Calculated properties

Calculations on BaGeNiSn2 (I4mm) with r²SCAN yield a formation energy of -0.48 eV per atom.
Calculations on Al2AsIn2Sb3 (Fmm2) with PET-OMat-S (machine-learned potential) yield a volume of 31.4 Å³ per atom.